Simulation summary

Crystal & Functional & Remark & Workfunction of the detached gate metal [eV] & Unrelaxed work of separation [J m-2] \\
\hline
NiPd on amorphous HfO2 & DFT (r2SCAN) & a learned potential made the glass & 4.602 & 1.593 \\
film of Nb$_3$Ta on a-ZrO$_2$ & DFT (r2SCAN) & a learned potential made the glass & 3.914 & 3.391 \\